K2NiF4-type MgRb2F4 by r²SCAN => conduction-band effective mass parallel to the ab plane 0.51 m_e, m_e* along c 0.55 m_e